Computed values

* monoclinic FeCo2Pt6 [C2/m, monoclinic]: r2SCAN convex hull distance ΔE_hull 43 meV per atom, cohesion energy 5.54 eV per atom, N(EF) 0.67 per eV per atom, bare electronic specific heat coefficient γ 14.22 mJ/(mol K²), density 17.42 g/cc, formation energy with SOC -0.170 eV per atom
* orthorhombic YAuGeS3 [Pnma, orthorhombic]: r2SCAN phonon entropy at 50 K 37.2 J/(mol K), phonon entropy at 100 K 87.6 J/(mol K), phonon entropy at 200 K 165.6 J/(mol K), phonon entropy at 298 K 219.0 J/(mol K), phonon entropy at 600 K 319.8 J/(mol K), phonon entropy at 1000 K 395.4 J/(mol K)